| formula | space group | theory | result |
|---|---|---|---|
| CuSb2F8 | C2/m | r2SCAN+rVV10 | E(VB) − E(VB−1) in the spin channel of the valence-band maximum 0.06 eV |
| MgMn3CrO8 | Cm | r2SCAN+U | E(VB) − E(VB−1) in the spin channel of the valence-band maximum 0.96 eV |
| cerium zirconium molybdenum oxide (CeZr2MoO8) | Cmmm | r2SCAN+U | E(VB) − E(VB−1) in the spin channel of the valence-band maximum 0.00 eV |
| potassium titanium tin chloride (KTiSn2Cl8) | P2/m | r2SCAN+U+rVV10 | E(VB) − E(VB−1) in the spin channel of the valence-band maximum 0.38 eV |
| calcium actinium plutonium nitride (Ca3Ac2PuN6) | C2/m | r²SCAN | E(VB) − E(VB−1) in the spin channel of the valence-band maximum 0.48 eV |
| CuCmO2 | R-3m | r²SCAN | E(VB) − E(VB−1) in the spin channel of the valence-band maximum 0.00 eV |
| barium plutonium oxide (Ba3Pu4O12) | Im-3 | r²SCAN | E(VB) − E(VB−1) in the spin channel of the valence-band maximum 0.02 eV |
| PbCd2MnCl8 | P2/m | r2SCAN+U+rVV10 | E(VB) − E(VB−1) in the spin channel of the valence-band maximum 0.16 eV |
| chromium niobium oxide (CrNbO4) | I41md | r2SCAN+U | E(VB) − E(VB−1) in the spin channel of the valence-band maximum 0.07 eV |
| cesium cerium neodymium sulfide (Cs4Ce3NdS8) | R-3m | r2SCAN+rVV10 | E(VB) − E(VB−1) in the spin channel of the valence-band maximum 0.00 eV; energy spacing ΔE between the α- and β-spin valence-band tops 2.02 eV |
| bismuth zinc iron oxide (Bi6Zn3Fe4O24) | P-1 | r2SCAN+U | E(VB) − E(VB−1) in the spin channel of the valence-band maximum 0.08 eV |
| K3Tl3AgBr8 | C2/m | r2SCAN+rVV10 | E(VB) − E(VB−1) in the spin channel of the valence-band maximum 0.03 eV |
| Tl3Sc3US8 | R-3m | r2SCAN+rVV10 | E(VB) − E(VB−1) in the spin channel of the valence-band maximum 0.01 eV |
| rubidium lutetium iron sulfide (RbLuFeS3) | P21/m | r2SCAN+rVV10 | E(VB) − E(VB−1) in the spin channel of the valence-band maximum 0.34 eV |
| NaMoSi2O6 | C2/c | r2SCAN+U | E(VB) − E(VB−1) in the spin channel of the valence-band maximum 0.04 eV |
| barium indium ruthenium oxide (Ba2InRuO6) | Fm-3m | r²SCAN | E(VB) − E(VB−1) in the spin channel of the valence-band maximum 0.27 eV |